Y5GaAl2 [I4/mcm] by r2SCAN meta-GGA => energy above hull 26 meV/atom, cohesive energy 4.26 eV/atom, states at Fermi level 0.68 per eV per atom, unenhanced Sommerfeld coefficient 12.80 mJ/(mol K²), density 4.41 g/cm³
Ca3Ni3Zn8 [Immm] by r2SCAN meta-GGA => energy above hull 66 meV/atom, cohesive energy 2.53 eV/atom, states at Fermi level 0.50 per eV per atom, unenhanced Sommerfeld coefficient 16.5 mJ/(mol K²), density 5.72 g/cm³
Y4AgAl3 [P4/mmm] by r2SCAN meta-GGA => energy above hull 32 meV/atom, cohesive energy 4.17 eV/atom, states at Fermi level 0.56 per eV per atom, unenhanced Sommerfeld coefficient 10.56 mJ/(mol K²), density 4.79 g/cm³
PdCu14As [Amm2] by r2SCAN meta-GGA => energy above hull 43 meV/atom, cohesive energy 3.85 eV/atom, states at Fermi level 0.36 per eV per atom, unenhanced Sommerfeld coefficient 13.4 mJ/(mol K²), density 9.27 g/cm³
Sr2AuIn [P4/mmm] by r2SCAN meta-GGA => energy above hull 58 meV/atom, cohesive energy 2.99 eV/atom, states at Fermi level 0.66 per eV per atom, unenhanced Sommerfeld coefficient 6.20 mJ/(mol K²), density 6.63 g/cm³, formation energy with spin-orbit coupling -0.634 eV/atom
TaAl10 [Fd-3m] by r2SCAN meta-GGA => energy above hull 63 meV/atom, cohesive energy 4.06 eV/atom, states at Fermi level 0.37 per eV per atom, unenhanced Sommerfeld coefficient 9.6 mJ/(mol K²), density 3.85 g/cm³, formation energy with spin-orbit coupling -0.070 eV/atom
Sr3Fe2TcO9 [C2/m] by r²SCAN+U => energy above hull 0.0 meV/atom, states at Fermi level 0.20 per eV per atom, unenhanced Sommerfeld coefficient 7.2 mJ/(mol K²), density 5.62 g/cm³
Sr2PdPt3Ga4 [P-4m2] by r2SCAN meta-GGA => energy above hull 0.0 meV/atom, cohesive energy 4.52 eV/atom, states at Fermi level 0.46 per eV per atom, unenhanced Sommerfeld coefficient 10.9 mJ/(mol K²), density 9.61 g/cm³, formation energy with spin-orbit coupling -0.895 eV/atom
LaRu2Al10 [Cmcm] by r2SCAN meta-GGA => energy above hull 0.0 meV/atom, cohesive energy 4.59 eV/atom, states at Fermi level 0.23 per eV per atom, unenhanced Sommerfeld coefficient 7.0 mJ/(mol K²), density 4.72 g/cm³
ScPd2Ag [P4/mmm] by r2SCAN meta-GGA => energy above hull 64 meV/atom, cohesive energy 4.41 eV/atom, states at Fermi level 0.36 per eV per atom, unenhanced Sommerfeld coefficient 3.40 mJ/(mol K²), density 9.07 g/cm³
ordered In0.2Ga0.4Al0.4 [P4/mbm] by r2SCAN meta-GGA => energy above hull 110 meV/atom, cohesive energy 2.94 eV/atom, states at Fermi level 0.39 per eV per atom, unenhanced Sommerfeld coefficient 0.92 mJ/(mol K²), density 5.40 g/cm³
Y4ScP5 [I4/m] by r2SCAN meta-GGA => energy above hull 22 meV/atom, cohesive energy 5.56 eV/atom, states at Fermi level 0.08 per eV per atom, unenhanced Sommerfeld coefficient 1.9 mJ/(mol K²), density 4.16 g/cm³
DyNi9In2 [P4/mbm] by r2SCAN meta-GGA => energy above hull 8 meV/atom, states at Fermi level 0.77 per eV per atom, unenhanced Sommerfeld coefficient 21.7 mJ/(mol K²), density 9.54 g/cm³, net moment without 4f moments 0.00 μB per formula unit
Zr6CuSe2 [P-62m] by r2SCAN meta-GGA => energy above hull 23 meV/atom, cohesive energy 5.52 eV/atom, states at Fermi level 0.46 per eV per atom, unenhanced Sommerfeld coefficient 9.63 mJ/(mol K²), density 7.20 g/cm³
V3Rh5 [Cmmm] by r2SCAN meta-GGA => energy above hull 22 meV/atom, cohesive energy 5.56 eV/atom, states at Fermi level 0.66 per eV per atom, unenhanced Sommerfeld coefficient 12.48 mJ/(mol K²), density 10.25 g/cm³
InSn3Bi [Pnma] by r²SCAN+rVV10 => energy above hull 142 meV/atom, cohesive energy 2.99 eV/atom, states at Fermi level 0.50 per eV per atom, unenhanced Sommerfeld coefficient 5.85 mJ/(mol K²), density 7.83 g/cm³, formation energy with spin-orbit coupling 0.127 eV/atom